First-principles data

PBEsol, quasi-harmonic to first order, at constant pressure, with the electrons' part, if any predicts that Ca4Ir7As6 (Im-3m) has a heat capacity at constant pressure at 300 K by PBEsol of 411 J/(mol K).
PBEsol, quasi-harmonic to first order, at constant pressure predicts that YThCTe (R3m) has a heat capacity at constant pressure at 300 K by PBEsol of 95.2 J/(mol K).
PBEsol, quasi-harmonic to first order, at constant pressure, with the electrons' part, if any predicts that Y2CuAg2 (I4/mmm) has a heat capacity at constant pressure at 300 K by PBEsol of 127.0 J/(mol K).
PBEsol, quasi-harmonic to first order, at constant pressure, with the electrons' part, if any predicts that GdFe3B2 (P6/mmm) has a heat capacity at constant pressure at 300 K by PBEsol of 129.0 J/(mol K).
PBEsol, quasi-harmonic to first order, at constant pressure, with the electrons' part, if any gives UPt4Ge12 (Im-3) a heat capacity at constant pressure at 300 K by PBEsol of 420 J/(mol K).
PBEsol, quasi-harmonic to first order, at constant pressure, with the electrons' part, if any predicts that PaIr2Ga (P63/mmc) has a heat capacity at constant pressure at 300 K by PBEsol of 100.4 J/(mol K).
PBEsol, quasi-harmonic to first order, at constant pressure gives ZnBeSi2O6 (C222) a heat capacity at constant pressure at 300 K by PBEsol of 160 J/(mol K).
PBEsol, quasi-harmonic to first order, at constant pressure, with the electrons' part, if any gives ThPtGe (P63mc) a heat capacity at constant pressure at 300 K by PBEsol of 74.1 J/(mol K).
PBEsol, quasi-harmonic to first order, at constant pressure, with the electrons' part, if any gives ThHfN3 (Pbam) a heat capacity at constant pressure at 300 K by PBEsol of 98.0 J/(mol K).
PBEsol, quasi-harmonic to first order, at constant pressure gives NaTmTl2 (Fm-3m) a heat capacity at constant pressure at 300 K by PBEsol of 101.2 J/(mol K).
PBEsol, quasi-harmonic to first order, at constant pressure, with the electrons' part, if any predicts that AgZnAl (Ama2) has a heat capacity at constant pressure at 300 K by PBEsol of 74.7 J/(mol K).
As measured, K2O2 (Cmce) has a heat capacity of 110 J/(mol K) (298 K). PBEsol, quasi-harmonic to first order, at constant pressure predicts that K2O2 (dipotassium peroxide) (Cmce) has a heat capacity at constant pressure at 300 K by PBEsol of 92.0 J/(mol K).
PBEsol, quasi-harmonic to first order, at constant pressure, with the electrons' part, if any predicts that BaAu4Cd2 (I4/mmm) has a heat capacity at constant pressure at 300 K by PBEsol of 182.7 J/(mol K).
PBEsol, quasi-harmonic to first order, at constant pressure predicts that MgCrO4 (magnesium chromate(VI)) (Cmcm) has a heat capacity at constant pressure at 300 K by PBEsol of 108.0 J/(mol K).
PBEsol, quasi-harmonic to first order, at constant pressure predicts that LaB2C2 (I4/mcm) has a heat capacity at constant pressure at 300 K by PBEsol of 73.5 J/(mol K).
PBEsol, quasi-harmonic to first order, at constant pressure, with the electrons' part, if any predicts that Ba2PbBi2 (Immm) has a heat capacity at constant pressure at 300 K by PBEsol of 128.5 J/(mol K).
PBEsol, quasi-harmonic to first order, at constant pressure, with the electrons' part, if any predicts that MgV2CN2 (P-3m1) has a heat capacity at constant pressure at 300 K by PBEsol of 109.8 J/(mol K).
PBEsol, quasi-harmonic to first order, at constant pressure, with the electrons' part, if any gives SrB3C3 (Pm-3n) a heat capacity at constant pressure at 300 K by PBEsol of 100.8 J/(mol K).
PBEsol, quasi-harmonic to first order, at constant pressure, with the electrons' part, if any gives Mg2Rh5GeB2 (P4/mbm) a heat capacity at constant pressure at 300 K by PBEsol of 222 J/(mol K).
PBEsol, quasi-harmonic to first order, at constant pressure, with the electrons' part, if any gives SmTaC2 (R-3m) a heat capacity at constant pressure at 300 K by PBEsol of 80.0 J/(mol K).
PBEsol, quasi-harmonic to first order, at constant pressure, with the electrons' part, if any gives PrMgAu2 (P63/mmc) a heat capacity at constant pressure at 300 K by PBEsol of 100.8 J/(mol K).
PBEsol, quasi-harmonic to first order, at constant pressure, with the electrons' part, if any predicts that Na3TmTl4 (Im-3m) has a heat capacity at constant pressure at 300 K by PBEsol of 204.0 J/(mol K).
PBEsol, quasi-harmonic to first order, at constant pressure, with the electrons' part, if any predicts that Zr3C2 (C2/m) has a heat capacity at constant pressure at 300 K by PBEsol of 101.0 J/(mol K).
PBEsol, quasi-harmonic to first order, at constant pressure, with the electrons' part, if any predicts that TbTl9 (Cmmm) has a heat capacity at constant pressure at 300 K by PBEsol of 265 J/(mol K).
PBEsol, quasi-harmonic to first order, at constant pressure, with the electrons' part, if any gives PrPd2Hg4Tl3 (I4/mmm) a heat capacity at constant pressure at 300 K by PBEsol of 257 J/(mol K).
PBEsol, quasi-harmonic to first order, at constant pressure, with the electrons' part, if any gives Th2Pd2Sn (P4/mbm) a heat capacity at constant pressure at 300 K by PBEsol of 126.5 J/(mol K).
PBEsol, quasi-harmonic to first order, at constant pressure, with the electrons' part, if any predicts that AgBS2 (I-42d) has a heat capacity at constant pressure at 300 K by PBEsol of 81.2 J/(mol K).
PBEsol, quasi-harmonic to first order, at constant pressure, with the electrons' part, if any gives Dy3InN (Pm-3m) a heat capacity at constant pressure at 300 K by PBEsol of 118.0 J/(mol K).
PBEsol, quasi-harmonic to first order, at constant pressure gives half-Heusler ZrIrAs a heat capacity at constant pressure at 300 K by PBEsol of 71.1 J/(mol K).
PBEsol, quasi-harmonic to first order, at constant pressure, with the electrons' part, if any predicts that AcB2C2 (I4/mcm) has a heat capacity at constant pressure at 300 K by PBEsol of 74.0 J/(mol K).
PBEsol, quasi-harmonic to first order, at constant pressure, with the electrons' part, if any gives Ra2Au3Ge5 (Ibam) a heat capacity at constant pressure at 300 K by PBEsol of 254 J/(mol K).
PBEsol, quasi-harmonic to first order, at constant pressure, with the electrons' part, if any gives Mg3ZrHg5 (I4mm) a heat capacity at constant pressure at 300 K by PBEsol of 230.4 J/(mol K).